According to DFT (r2SCAN), the Mg-Ni-Rh-Ga compound MgNiRhGa (F4̄3m, no. 216) has an energy above hull of 43 meV/atom, a cohesive energy of 4.17 eV/atom, a states at Fermi level of 0.47 per eV per atom, an unenhanced Sommerfeld coefficient of 4.44 mJ/(mol K²) and a density of 8.00 g/cm³.

According to r2SCAN+rVV10, RbKHgZnAs2 (P3m1) has an energy above hull of 39 meV/atom, a cohesive energy of 2.20 eV/atom, a states at Fermi level of 0.02 per eV per atom, an unenhanced Sommerfeld coefficient of 0.30 mJ/(mol K²), a density of 5.20 g/cm³ and a formation energy with spin-orbit coupling of -0.496 eV/atom.

According to DFT (r2SCAN), Ni2PdBi4 (C2/m) has an energy above hull of 18 meV/atom, a cohesive energy of 3.29 eV/atom, a states at Fermi level of 0.44 per eV per atom, an unenhanced Sommerfeld coefficient of 7.21 mJ/(mol K²), a density of 10.97 g/cm³ and a formation energy with spin-orbit coupling of -0.016 eV/atom.

According to DFT (r2SCAN), the Rh-Ir-Zn-In compound RhIrZnIn (F4̄3m, no. 216) has an energy above hull of 35 meV/atom, a cohesive energy of 4.45 eV/atom, a states at Fermi level of 0.28 per eV per atom, an unenhanced Sommerfeld coefficient of 2.60 mJ/(mol K²), a density of 13.11 g/cm³ and a formation energy with spin-orbit coupling of -0.333 eV/atom.

According to DFT (r2SCAN), the sodium lithium tin sulfide NaLiSn₂S₄ (Fmm2, no. 42) has an energy above hull of 91 meV/atom, a cohesive energy of 3.44 eV/atom, a states at Fermi level of 0.14 per eV per atom, an unenhanced Sommerfeld coefficient of 2.56 mJ/(mol K²), a density of 3.68 g/cm³ and a formation energy with spin-orbit coupling of -0.811 eV/atom.

According to DFT (r2SCAN), the Ti-Ta-Co compound Ti₃Ta₂Co₂ (C2/m, no. 12) has an energy above hull of 100 meV/atom, a cohesive energy of 5.77 eV/atom, a states at Fermi level of 0.59 per eV per atom, an unenhanced Sommerfeld coefficient of 9.80 mJ/(mol K²), a density of 9.65 g/cm³ and a formation energy with spin-orbit coupling of -0.140 eV/atom.

According to DFT (r2SCAN), the Ta-V-Sn compound Ta₃V₈Sn (P3m1, no. 156) has an energy above hull of 77 meV/atom, a cohesive energy of 5.44 eV/atom, a states at Fermi level of 0.87 per eV per atom, an unenhanced Sommerfeld coefficient of 24.6 mJ/(mol K²), a density of 9.81 g/cm³ and a formation energy with spin-orbit coupling of -0.069 eV/atom.

At the DFT (r2SCAN) level, the Ca-Ni-Pt compound CaNi₂Pt₃ (P6/mmm, no. 191) shows an energy above hull of 63 meV/atom, a cohesive energy of 5.24 eV/atom, a states at Fermi level of 0.58 per eV per atom, an unenhanced Sommerfeld coefficient of 8.22 mJ/(mol K²), a density of 12.54 g/cm³ and a formation energy with spin-orbit coupling of -0.494 eV/atom.

According to DFT (r2SCAN), the calcium copper germanide CaCu₄Ge₂ (R3̄m, no. 166) has an energy above hull of 52 meV/atom, a cohesive energy of 3.87 eV/atom, a states at Fermi level of 0.27 per eV per atom, an unenhanced Sommerfeld coefficient of 4.48 mJ/(mol K²) and a density of 6.52 g/cm³.

According to DFT (r2SCAN), the La-Au-Al compound LaAu₃Al₂ (Cmmm, no. 65) has an energy above hull of 58 meV/atom, a cohesive energy of 4.27 eV/atom, a states at Fermi level of 0.42 per eV per atom, an unenhanced Sommerfeld coefficient of 5.88 mJ/(mol K²), a density of 10.9 g/cm³ and a formation energy with spin-orbit coupling of -0.733 eV/atom.

Measurements on UGe2 (Cmmm) find a Sommerfeld coefficient of 35.1 mJ/(mol K²) (orthorhombic, residual value as T approaches 0 K) and a formation enthalpy of -0.302 eV/atom (298 K). According to DFT (r2SCAN), the uranium germanide UGe₂ (Cmmm, no. 65) has an energy above hull of 0.0 meV/atom, a cohesive energy of 4.81 eV/atom, a states at Fermi level of 0.54 per eV per atom, an unenhanced Sommerfeld coefficient of 3.84 mJ/(mol K²), a density of 9.99 g/cm³ and a formation energy with spin-orbit coupling of -0.412 eV/atom.

According to DFT (r2SCAN), the Sc-Zn-In compound Sc₃Zn₂In (P4/mmm, no. 123) has an energy above hull of 0.0 meV/atom, a cohesive energy of 3.36 eV/atom, a states at Fermi level of 0.51 per eV per atom, an unenhanced Sommerfeld coefficient of 7.26 mJ/(mol K²) and a density of 5.34 g/cm³.

According to DFT (r2SCAN), the strontium europium zinc nitride SrEuZnN₂ (I4mm, no. 107) has an energy above hull of 30 meV/atom, a cohesive energy of 3.80 eV/atom, a states at Fermi level of 0.44 per eV per atom, an unenhanced Sommerfeld coefficient of 5.20 mJ/(mol K²) and a density of 6.15 g/cm³.

According to DFT (r2SCAN), the Ba-Cu-Ga compound BaCu₄Ga₂ (I4/mcm, no. 140) has an energy above hull of 73 meV/atom, a cohesive energy of 3.50 eV/atom, a states at Fermi level of 0.49 per eV per atom, an unenhanced Sommerfeld coefficient of 8.05 mJ/(mol K²) and a density of 7.38 g/cm³.

According to DFT (r2SCAN), the Y-Rh-Al compound Y₂Rh₂Al₃ (C2/m, no. 12) has an energy above hull of 21 meV/atom, a cohesive energy of 5.17 eV/atom, a states at Fermi level of 0.46 per eV per atom, an unenhanced Sommerfeld coefficient of 7.63 mJ/(mol K²) and a density of 5.79 g/cm³.

According to DFT (r2SCAN), the La-Pd-Sn compound LaPdSn₂ (P2₁/m, no. 11) has an energy above hull of 0.0 meV/atom, a cohesive energy of 4.49 eV/atom, a states at Fermi level of 0.40 per eV per atom, an unenhanced Sommerfeld coefficient of 3.72 mJ/(mol K²), a density of 7.90 g/cm³ and a formation energy with spin-orbit coupling of -0.849 eV/atom.

At the DFT (r2SCAN) level, the Ba-Ag compound Ba₃Ag₄ (C2/m, no. 12) shows an energy above hull of 8 meV/atom, a cohesive energy of 2.78 eV/atom, a states at Fermi level of 0.65 per eV per atom, an unenhanced Sommerfeld coefficient of 10.78 mJ/(mol K²) and a density of 5.94 g/cm³.

At the DFT (r2SCAN) level, Zr2CrB6 (P6/mmm) shows an energy above hull of 81 meV/atom, a cohesive energy of 6.53 eV/atom, a states at Fermi level of 0.15 per eV per atom, an unenhanced Sommerfeld coefficient of 3.15 mJ/(mol K²) and a density of 5.75 g/cm³.

According to DFT (r2SCAN), the lanthanum yttrium scandium sulfide LaY₂ScS₄ (P2/m, no. 10) has an energy above hull of 61 meV/atom, a cohesive energy of 5.72 eV/atom, a states at Fermi level of 0.52 per eV per atom, an unenhanced Sommerfeld coefficient of 9.84 mJ/(mol K²) and a density of 4.74 g/cm³.

At the DFT (r2SCAN) level, the Cu-Pt-In compound Cu₂PtIn (P4/mmm, no. 123) shows an energy above hull of 75 meV/atom, a cohesive energy of 4.21 eV/atom, a states at Fermi level of 0.36 per eV per atom, an unenhanced Sommerfeld coefficient of 3.40 mJ/(mol K²), a density of 12.4 g/cm³ and a formation energy with spin-orbit coupling of -0.224 eV/atom.

According to r2SCAN+rVV10, GaSi₂Te₆ (C2/c, no. 15) has an energy above hull of 97 meV/atom, a cohesive energy of 3.15 eV/atom, a states at Fermi level of 0.44 per eV per atom, an unenhanced Sommerfeld coefficient of 9.45 mJ/(mol K²), a density of 5.06 g/cm³ and a formation energy with spin-orbit coupling of -0.068 eV/atom.

At the DFT (r2SCAN) level, LaRh2Si2 (P4/nmm) shows an energy above hull of 46 meV/atom, a cohesive energy of 5.91 eV/atom, a states at Fermi level of 0.60 per eV per atom, an unenhanced Sommerfeld coefficient of 7.10 mJ/(mol K²) and a density of 7.59 g/cm³.

According to DFT (r2SCAN), EuSn(AsO₄)₂ (C2/m, no. 12) has an energy above hull of 59 meV/atom, a cohesive energy of 4.70 eV/atom, a states at Fermi level of 0.32 per eV per atom, an unenhanced Sommerfeld coefficient of 9.0 mJ/(mol K²), a density of 5.33 g/cm³ and a formation energy with spin-orbit coupling of -1.875 eV/atom.

At the r2SCAN+rVV10 level, MnPdTe4 (P2/m) shows an energy above hull of 25 meV/atom, a cohesive energy of 3.34 eV/atom, a states at Fermi level of 0.41 per eV per atom, an unenhanced Sommerfeld coefficient of 5.82 mJ/(mol K²), a density of 7.30 g/cm³ and a formation energy with spin-orbit coupling of -0.353 eV/atom.

According to DFT (r2SCAN), the copper aluminum selenide CuAl₂Se₄ (I4̄2m, no. 121) has an energy above hull of 40 meV/atom, a cohesive energy of 3.78 eV/atom, a states at Fermi level of 0.59 per eV per atom, an unenhanced Sommerfeld coefficient of 9.80 mJ/(mol K²) and a density of 4.40 g/cm³.

According to DFT (r2SCAN), Pd2GaAl (P21) has an energy above hull of 2 meV/atom, a cohesive energy of 4.45 eV/atom, a states at Fermi level of 0.25 per eV per atom, an unenhanced Sommerfeld coefficient of 2.36 mJ/(mol K²) and a density of 8.84 g/cm³.

At the DFT (r2SCAN) level, MgHfAuZn (F-43m) shows an energy above hull of 44 meV/atom, a cohesive energy of 3.64 eV/atom, a states at Fermi level of 0.36 per eV per atom, an unenhanced Sommerfeld coefficient of 3.40 mJ/(mol K²), a density of 10.88 g/cm³ and a formation energy with spin-orbit coupling of -0.424 eV/atom.

According to DFT (r2SCAN), the Sc-Ni-Ru-Zn compound ScNiRuZn (F4̄3m, no. 216) has an energy above hull of 98 meV/atom, a cohesive energy of 4.43 eV/atom, a states at Fermi level of 0.64 per eV per atom, an unenhanced Sommerfeld coefficient of 6.04 mJ/(mol K²) and a density of 7.95 g/cm³.

At the DFT (r2SCAN) level, the strontium cobalt germanide SrCo₃Ge₂ (P6₃/mmc, no. 194) shows an energy above hull of 42 meV/atom, a cohesive energy of 4.21 eV/atom, a states at Fermi level of 0.52 per eV per atom, an unenhanced Sommerfeld coefficient of 7.32 mJ/(mol K²) and a density of 6.66 g/cm³.

At the DFT (r2SCAN) level, Ni5Ga2Sn (I4/mmm) shows an energy above hull of 65 meV/atom, a cohesive energy of 4.27 eV/atom, a states at Fermi level of 0.47 per eV per atom, an unenhanced Sommerfeld coefficient of 8.96 mJ/(mol K²), a density of 9.34 g/cm³ and a formation energy with spin-orbit coupling of -0.243 eV/atom.

At the DFT (r2SCAN) level, MgAu8Al2 (P-1) shows an energy above hull of 12 meV/atom, a cohesive energy of 3.62 eV/atom, a states at Fermi level of 0.21 per eV per atom, an unenhanced Sommerfeld coefficient of 5.5 mJ/(mol K²), a density of 14.34 g/cm³ and a formation energy with spin-orbit coupling of -0.329 eV/atom.

At the DFT (r2SCAN) level, the niobium chromium boride NbCrB₃ (Cmcm, no. 63) shows an energy above hull of 4 meV/atom, a cohesive energy of 6.32 eV/atom, a states at Fermi level of 0.36 per eV per atom, an unenhanced Sommerfeld coefficient of 4.20 mJ/(mol K²) and a density of 6.48 g/cm³.